Simulation summary

LaCuSn in No. 216 / DFT-r2SCAN / electrons per atom (filled shells, Sn 5s): 1.4 / band centre from the Fermi level (filled shells, Sn 5s): -7.13 eV / electrons per atom (filled shells, Sn 5p): 3.1 / band centre from the Fermi level (filled shells, Sn 5p): -1.80 eV
potassium phosphate tribasic in No. 62 / DFT-r2SCAN / electrons per atom (filled shells, K 3p): 6.0 / band centre from the valence band top (filled shells, K 3p): -11.93 eV / electrons per atom (filled shells, P 3p): 1.1 / band centre from the valence band top (filled shells, P 3p): -4.27 eV / electrons per atom (filled shells, O 2p): 5.1 / band centre from the valence band top (filled shells, O 2p): -1.97 eV
Cu2CdIn2Se5 in No. 8 / GW (G₀W₀@HSE06) / quasiparticle weight at valence top: 0.72 / quasiparticle weight at conduction bottom: 0.77
Sb(0001) deposited on Ca2SnO4(010) / r2SCAN+rVV10 with HSE06 band edges (remark: this method failed a lab check: a barrier's change between two metals on one substrate) / electron barrier: 0.96 eV / hole barrier: 3.52 eV
BaPt2B in No. 46 / DFT-r2SCAN / states at the Fermi level: 0.45 per eV per atom
C19H11NO3 in No. 2 / r2SCAN+rVV10 / distance to the next valence band: 0.22 eV
Hf4C in No. 221 / MS-PBEl (remark: doubtful) / density of states within about 0.2 eV of the Fermi level: 1.186 states/eV per atom
C17H18N2O2 in No. 2 / r2SCAN+rVV10 / electrons per atom (filled shells, N 2p): 3.1 / band centre from the valence band top (filled shells, N 2p): -5.30 eV
MgLaCu2 in No. 225, +1.2% biaxial strain in the (111) plane / DFT-PBEsol / lowest optical phonon at the zone centre (negative if imaginary): 57.58 cm⁻¹
HfZrRu2Sb2 in P-4m2 / optB88-vdW / lowest optical phonon at the zone centre (negative if imaginary): 85.08 cm⁻¹
C6H10N4O6 in No. 15 / r2SCAN+SOC / valence spin splitting: 0.00 meV / valence spin splitting coefficient α: 0.00 eV Å / conduction spin splitting: 0.00 meV / conduction spin splitting coefficient α: 0.00 eV Å
zinc metatitanate in No. 148 / PET-OMat-S (machine-learned potential) / volume: 10.8 Å³/atom
La2Cr2C3 in No. 12 / DFT-r2SCAN / formation energy: -0.25 eV/atom
Ba4GdCo3O12 in No. 8 / r2SCAN+U / energy above hull: 21 meV/atom / density: 6.52 g/cm³
CsMg4BiSb2 in No. 123 / r2SCAN+rVV10 / energy above hull: 16 meV/atom / cohesive energy: 2.60 eV/atom / density: 4.38 g/cm³ / formation energy with spin-orbit coupling: -0.564 eV/atom
Ba4Cd3Tl in No. 139 / DFT-r2SCAN / states at Fermi level with spin-orbit coupling: 0.74 per eV per atom
Zr6CN4O in No. 5, +1.5% biaxial strain in the (001) plane / DFT-r2SCAN / theoretical band gap: 0.00 eV
Li3Nb3FeOs2Sn3 in Imm2 / DFT-PBEsol / formation energy: -0.30 eV/atom
LiFeSe2 in P3m1 / r2SCANh / formation energy: -0.76 eV/atom
HfRhPdSn in No. 216, neutral Va(Hf), 32-atom cell / PBEsol+DMFT / largest lasting moment of a d shell in the paramagnet: 0.083 μB / largest instantaneous moment of a d shell: 1.182 μB
Sr8Ga7 in P213 / DFT-r2SCAN / formation energy: -0.48 eV/atom
rock-salt scandium antimonide / r2SCAN+rVV10 / mean energy of a set of vacancies: 2.62 eV
Hf5Fe in No. 12, +0.5% uniaxial strain along [001] / DFT-r2SCAN / theoretical band gap: 0.00 eV
Ca2CdNi2 in Immm / DFT-r2SCAN / density: 5.018 g/cm³ / mean distance to the nearest neighbour: 2.667 Å / lattice constant a: 4.237 Å / lattice constant b: 5.583 Å / lattice constant c: 8.672 Å / mean distance from the Cd site to its 4 nearest neighbours: 2.668 Å